Computed values

BaSrPd2Pb6 (Amm2) was studied in r2SCAN meta-GGA, where its calculated band-gap energy equals 0.00 eV.